Calculated properties

crystal	symmetry	functional	magnetization μ_0M (r2SCAN) [T]
Fe11Co5	P4/mmm, no. 123	r2SCAN meta-GGA	2.48
Bi2Cr4V3Te6	P-3m1, no. 164	r2SCAN meta-GGA	0.16